Calculated properties

- Bi₂TeSe₂ (Cm): DFT (LDA) unit-cell volume (Z = 4) 596.3 Å³
- ScMgAg (I4mm): DFT (r2SCAN) conventional cell volume (6 atoms) 123.7 Å³